DFT results

formula  space group  case  theory  remark  result
tetragonal KUS3  I4/mcm  -  DFT (r2SCAN)  -  compression modulus 49 GPa
monoclinic K3Pu2SbTe6  C2/m  -  r2SCAN+rVV10  -  magnitude of ms(Pu) with SOC 4.80 μB
orthorhombic YBiO3  Pnma  -  DFT (r2SCAN)  -  strongest IR peak position 328 1/cm; IR intensity of the most intense mode 1048 km/mol; IR intensity summed over all modes 5064 km/mol; highest LO frequency of the IR-active modes 610 1/cm
tetragonal Hf3PdNi2  P4/mmm  -  DFT (r2SCAN)  -  enthalpy of formation -0.46 eV atom⁻¹
monoclinic Sr3W2O9  C2/c  -  r2SCAN shifted to the HSE06 gap  -  photon energy at which the direct absorption coefficient reaches 1 μm⁻¹ 4.53 eV; calculated blueshift of the absorption onset from the bandgap 0.21 eV; photon energy at which the direct absorption coefficient reaches 10 μm⁻¹ 5.03 eV; direct optical absorption coefficient α at λ = 589 nm 0.00 per μm; maximum theoretical PV efficiency for a 0.5-micrometer-thick absorber (direct absorption only) 0.0 %
tetragonal Cu2ZnTiS4  I-42m  free holes  r2SCAN with spin–orbit coupling  The undoped crystal's own electrons and holes change the coefficient by 10 μV/K or more up to 10¹⁸ per cm³ at 600 K and up to 10¹⁹ at 900 K, and the second set's often at heavier doping and lower temperature too. Those values, of which some even have their sign reversed, hang on the gap, and on giving electrons and holes the same relaxation time. r2SCAN usually makes a gap too narrow. HSE06 gives these bands a gap of 1.64 eV  thermoelectric power (TEP) at 600 K with doping of 1e+18 per cubic centimetre 653 uV/K; thermoelectric power (TEP) at 600 K with doping of 1e+19 per cubic centimetre 586 uV/K; thermoelectric power (TEP) at 600 K with doping of 1e+20 per cubic centimetre 390 uV/K; thermoelectric power (TEP) at 600 K with doping of 1e+21 per cubic centimetre 200 uV/K
hexagonal ScRu6P4  P-6m2  -  DFT (PBEsol)  -  phonon-induced electrical resistivity parallel to the basal plane at room temperature 87.01 uOhm cm; c-axis resistivity due to electron-phonon scattering at room temperature 23.57 uOhm cm; electron-phonon interaction constant lambda 0.507; electronic mean free path at room temperature 4.850 nm
cubic SrMg16Al12  I-43m  (411)-oriented surface  DFT (r2SCAN)  -  surface energy 0.79 J/m^2
Nb8In  Fmmm  -  rev-vdW-DF2  -  calculated energy band gap 0.00 eV
ScRh3C  Pm-3m  -  DFT (r2SCAN)  -  perceptual lightness L* 80; colour parameter a* -6; CIE b* 4; chroma in the CIE L*a*b* colour space 7
trigonal Hf8Al2Pb2N5  P-3m1  -  DFT (r2SCAN)  -  magnetic moment per atom 0.00 μ_B/atom
Sc2Pt4AlSn  Amm2  -  DFT (r2SCAN)  -  cell volume per atom 17.6 Å3/atom
RbInSb  C2/m  -  hybrid DFT (HSE06)  -  calculated energy band gap 0.46 eV
F-43m ZnTe(110) on F-43m AlSb(110)  -  -  r2SCAN+rVV10  -  VBO (film − the substrate) -0.34 eV
monoclinic TlCr3S5  C2/m  (40-1)-oriented surface  DFT (r2SCAN)  may be polar  surface energy 0.62 J/m^2
trigonal ordered In0.5Ga0.5Se0.5S0.5  P-3m1  -  r2SCAN+rVV10 shifted to the HSE06 gap  -  refractive index at 589 nm (E ⊥ c) 2.81; nc(589 nm) 2.93
monoclinic HfTi5N5  C2/m  -  DFT (r2SCAN)  -  compression modulus 248 GPa
monoclinic CoGa2GeO6  C2/c  -  r2SCAN+U  -  E(VB) − E(VB−1) in the spin channel of the valence-band maximum 0.04 eV
tetragonal MgLa3Y2  P4/mmm  -  DFT (PBEsol)  -  cell volume per atom 31.9 Å3/atom
hexagonal Ir5B4  P6_3/mmc  -  DFT (r2SCAN)  -  unscreened Drude plasma energy 4.72 eV; lowest bare plasma energy over all polarisations 4.62 eV; solar absorptivity of the opaque material 43 %; T_vis of a 10 nm film 30 %; bandwidth of hyperbolic dispersion 0.00 eV; mean interband ε″ (800–2500 nm) 41
orthorhombic Ta4IrCu3  Pmmm  [010] axis strained uniaxially by +2.25%  DFT (r2SCAN)  -  a 3.825 Å; lattice parameter b 4.055 Å; unit-cell parameter c 7.787 Å; theoretical density 15.22 g/cm³; mean NN distance 2.725 Å; smallest first-neighbour distance of iridium 2.743 Å
orthorhombic Sc4GeCBi  Cmcm  -  DFT (r2SCAN)  -  reflectivity (450 nm) 42 %; reflectivity (550 nm) 45 %; reflectivity (633 nm) 43 %; reflectivity (650 nm) 43 %
tetragonal Cu8Pb  I4/mmm  -  DFT (r2SCAN)  -  DOS within ~0.2 eV of EF 0.284 states/eV per atom
orthorhombic Ca2Pd5Pt5  Pmmm  -  DFT (r2SCAN)  -  density of states at the Fermi level with spin-orbit coupling 0.66 per eV per atom
PtSbS  P213  at 6 GPa  MS-PBEl  -  cell volume per atom 19.0 Å3/atom
tetragonal Cs2CuFeBr6  I4/mmm  -  hybrid DFT (HSE06)  -  calculated direct band gap 1.42 eV
triclinic Na2Ba2UO2S4  P-1  -  DFT (r2SCAN)  -  root-mean-square displacement of uranium atoms along a at 298 K 0.081 Å; root mean square displacement (RMSD) of U along the crystallographic b axis at 298 K 0.084 Å; root-mean-square displacement of uranium along the c axis at 298 K 0.080 Å; root-mean-square displacement of oxygen atoms along a at 298 K 0.095 Å; root mean square displacement (RMSD) of O along the crystallographic b axis at 298 K 0.112 Å; root-mean-square displacement of oxygen along the c axis at 298 K 0.105 Å
monoclinic Cu5Zn4Te3O18  C2/c  -  DFT (r2SCAN)  -  magnetic moment per atom 0.00 μ_B/atom
monoclinic Zr8N7  C2/m  -  DFT (r2SCAN)  -  theoretical density 7.11 g/cm³; E_compound − E_competing phases 1 meV atom⁻¹; cohesive energy Ec 7.11 eV atom⁻¹; density of states at the Fermi level 0.30 per eV per atom
RuZn3/3C-SiC(001)  -  -  r2SCAN with HSE06 band edges  this method failed its lab check  n-type Schottky barrier 0.33 eV; p-type Schottky barrier 1.89 eV
monoclinic ordered Sc0.5Ga0.5N  C2/m  V_Ga⁰, 32-atom simulation cell  TASK  -  calculated maximum bandgap in the neighbourhood of the Fermi energy 2.322 eV; calculated HOMO-LUMO gap 0.000 eV
rhombohedral Au2AgGa  R-3m  -  MACE-MPA-0 (machine-learned potential)  -  compression modulus 86 GPa